First-principles data

Calculations on ScAl4CON3 (R3m) with DFT (r2SCAN) yield a crystallographic density D$_{x}$ of 3.41 g/cm³, a decomposition energy (negative if stable) of 8 meV per atom and a cohesive energy of 6.06 eV atom⁻¹.

With DFT (PBE), we obtain for hexagonal OZr (P-62m) a crystallographic density D$_{x}$ of 6.84 g/cm³, a cohesive energy of 7.31 eV atom⁻¹ and a DOS at the Fermi level of 0.04 per eV per atom.

With DFT (r2SCAN), we obtain for BaZn$_{2}$ (Imma) a crystallographic density D$_{x}$ of 5.76 g/cm³, a decomposition energy (negative if stable) of 20 meV per atom, a cohesive energy of 1.86 eV atom⁻¹ and a DOS at the Fermi level of 0.54 per eV per atom.

Calculations on CuMgP$_{2}$Sc (P3m1) with DFT (r2SCAN) yield a crystallographic density D$_{x}$ of 3.68 g/cm³, a decomposition energy (negative if stable) of 24 meV per atom and a cohesive energy of 4.24 eV atom⁻¹.

Calculations on B2 RuV (spin-paired calculation) with DFT (r2SCAN) yield a crystallographic density D$_{x}$ of 9.48 g/cm³, a cohesive energy of 5.76 eV atom⁻¹ and a DOS at the Fermi level of 1.491 per eV per atom.

In the lab, LaNiO3 (R-3c) shows a density of 7.219 g/cm³ (rhombohedral). With r2SCAN+rVV10, we obtain for LaNiO$_{3}$ (R-3c) a crystallographic density D$_{x}$ of 7.32 g/cm³, a decomposition energy (negative if stable) of -81 meV per atom and a cohesive energy of 6.10 eV atom⁻¹.

With r2SCAN+rVV10, we obtain for Ti2O3(C2O4) (C2/m) a crystallographic density D$_{x}$ of 3.03 g/cm³, a decomposition energy (negative if stable) of 76 meV per atom and a cohesive energy of 6.44 eV atom⁻¹.

Calculations on Ga$_{2}$P$_{2}$Sr (P6$_{3}$/mmc) with DFT (r2SCAN) yield a crystallographic density D$_{x}$ of 4.29 g/cm³, a decomposition energy (negative if stable) of 12 meV per atom and a cohesive energy of 3.64 eV atom⁻¹.

Calculations on Bi$_{2}$S$_{2}$Te (R3m) with DFT (r2SCAN) yield a crystallographic density D$_{x}$ of 6.76 g/cm³ and a cohesive energy of 2.91 eV atom⁻¹.

With DFT (r2SCAN), we obtain for GaInSiTe$_{4}$ (I-4) a crystallographic density D$_{x}$ of 4.93 g/cm³, a decomposition energy (negative if stable) of 139 meV per atom and a cohesive energy of 2.92 eV atom⁻¹.

Calculations on Os$_{2}$P$_{2}$Sr (I4/mmm) with DFT (r2SCAN) yield a crystallographic density D$_{x}$ of 9.41 g/cm³, a decomposition energy (negative if stable) of -73 meV per atom, a cohesive energy of 5.72 eV atom⁻¹ and a DOS at the Fermi level of 0.35 per eV per atom.

Experimentally, HLaO2 (monoclinic, P21/m) has a density of 5360 kg/m³. Calculations on HLaO$_{2}$ (P6$_{3}$mc) with r2SCAN+D4 yield a crystallographic density D$_{x}$ of 5.76 g/cm³ and a decomposition energy (negative if stable) of 126 meV per atom.